HgGaSe2 (R-3m, #166) was studied in DFT-PBEsol, where its cell volume per atom equals 21.3 A^3/atom.
Within r²SCAN+rVV10, BaAg2GeSeS3 (P1, #1) is found to have a computed energy band gap of 0.87 eV.
MgLaRh4 (F-43m, #216) was studied in DFT-PBEsol, where its density of states N(E) averaged over approximately EF ± 0.2 eV equals 0.954 states/eV per atom, its Hill shear modulus equals 45.83 GPa, its E_VRH equals 125.4 GPa, its elastic modulus C11 equals 200.8 GPa, its elastic modulus C12 equals 137.6 GPa and its elastic modulus C44 equals 58.82 GPa.
Within r²SCAN+rVV10, Ba2As2Se5 (P21) is found to have a bulk modulus K of 30 GPa.